tetragonal ZrHfS$_4$ in P$\bar{4}$m2 by DFT (PBE) → unit cell volume 124.1 Å³, number of formula units Z 1
rhombohedral Ni$_3$IrY$_2$ in R$\bar{3}$m by rVV10 → unit cell volume (hexagonal axes, Z = 3) 296.0 Å³
Mg10InPb in P-62m by DFT (PBEsol) → unit cell volume (Z = 1) 274.6 Å³
monoclinic ordered Mg$_{0.5}$Zn$_{0.5}$Cl$_2$ in C2/m by DFT (LDA) → unit cell volume 245.5 Å³, number of atoms in the cell 12
tetragonal ordered YTe$_{0.25}$Se$_{0.75}$ in I4/mmm by r²SCAN+rVV10 → unit cell volume (16 atoms) 401.4 Å³
rhombohedral MnCrF$_6$ in R$\bar{3}$ by DFT (PBEsol) → unit cell volume (hexagonal axes, Z = 3) 289.0 Å³
monoclinic SnCo$_4$Fe in C2/m by DFT (PBEsol) → unit cell volume (12 atoms) 142.8 Å³, volume per atom 11.90 Å³
cubic PdRuTi$_6$ in Pm$\bar{3}$ by DFT (r2SCAN) → unit cell volume 126.4 Å³, number of atoms in the cell 8